Simulation summary

1. Zn6HgS6Se (#160): Stillinger-Weber (force field) unit cell volume (hexagonal axes) 878.9 Å³, number of formula units Z 3, volume per atom 20.93 Å³
2. SnGe4SiN8 (R3m): PBEsol unit-cell volume (hexagonal axes, 42 atoms) 428.7 Å³, volume per atom 10.21 Å³
3. Na12Zn2SeS7 (P3m1): r2SCAN unit-cell volume 473.8 Å³, number of atoms in the cell 22
4. Mg-Pt compound MgPt2 (#62): EAM (force field) unit cell volume (Z = 4) 192.8 Å³, volume per atom 16.07 Å³